Q: What does r²SCAN give for half-Heusler MgNaP?
A: The unit cell volume is 253.3 Å³ and the number of atoms in the cell is 12.

Q: What does r²SCAN+U give for Ba2NiTeO6 (R-3m)?
A: The conventional cell volume (hexagonal axes) is 839.4 Å³ and the number of atoms in the cell is 60.

Task: estimate the GGA-PBEsol result for monoclinic CdMg4Se3Te2 (Cm, no. 8).
Answer: unit cell volume (20 atoms) 580.9 Å³

Q: What does MS1 give for tetragonal AgInSe4Si (I-4, no. 82)?
A: The unit cell volume (Z = 2) is 370.8 Å³ and the volume per atom is 26.49 Å³.

Task: estimate the GGA-PBEsol result for Bi2O3 (P-421c).
Answer: conventional cell volume (Z = 4) 337.2 Å³

Task: estimate the BLYP result for Ca3WO6 (P21/c).
Answer: unit-cell volume 270.4 Å³ and number of formula units Z 2

Task: estimate the EAM (force field) result for monoclinic Co3Fe5Ni2 (C2/m, no. 12).
Answer: unit-cell volume (Z = 2) 228.7 Å³ and volume per atom 11.43 Å³

Q: What does PW91 give for tetragonal AuInP2 (P-4m2, no. 115)?
A: The conventional cell volume (4 atoms) is 93.67 Å³.